{"formula": "a-Si0.71La0.21B0.08O0.459N0.931", "xc": "r2SCAN+rVV10", "remark": "a learned potential made the glass", "clamped-ion relative permittivity": 3.95, "total static dielectric constant": 11.5}
{"formula": "a-As19Sb50S31 (at.%)", "xc": "r2SCAN+rVV10", "remark": "a learned potential made the glass", "clamped-ion relative permittivity": 17.5, "total static dielectric constant": 32.5}
{"formula": "amorphous Pb26Al17Bi12Te45 oxide", "xc": "r2SCAN+rVV10", "remark": "a learned potential made the glass", "clamped-ion relative permittivity": 4.32, "total static dielectric constant": 18.5}
{"formula": "a-(La2O3)0.5(Ta2O5)0.5", "xc": "r2SCAN+rVV10", "remark": "a learned potential made the glass", "clamped-ion relative permittivity": 4.23, "total static dielectric constant": 21.8}
{"formula": "a-(ZrO2)0.66(TiO2)0.34", "xc": "r2SCAN+rVV10", "remark": "a learned potential made the glass", "clamped-ion relative permittivity": 4.95, "total static dielectric constant": 27.9}
{"formula": "a-(SiO2)0.56(GeO2)0.36(CaO)0.08", "xc": "r2SCAN+rVV10", "remark": "a learned potential made the glass", "clamped-ion relative permittivity": 2.43, "total static dielectric constant": 5.46}
{"formula": "a-(ZnO)0.575(Ga2O3)0.144(In2O3)0.106(WO3)0.175", "xc": "r2SCAN+rVV10", "remark": "a learned potential made the glass", "clamped-ion relative permittivity": 3.96, "total static dielectric constant": 13.9}
{"formula": "amorphous 30CaO·10Al2O3·60SiO2", "xc": "r2SCAN+rVV10", "remark": "a learned potential made the glass", "clamped-ion relative permittivity": 2.55, "total static dielectric constant": 7.31}
{"formula": "a-Si42N32H26 (ρ = 2.024 g/cm³)", "xc": "r2SCAN+rVV10", "remark": "a learned potential made the glass", "clamped-ion relative permittivity": 4.72, "total static dielectric constant": 7.48}
{"formula": "a-(Al2O3)0.418(SrO)0.411(HfO2)0.17", "xc": "r2SCAN+rVV10", "remark": "a learned potential made the glass", "clamped-ion relative permittivity": 3.01, "total static dielectric constant": 10.4}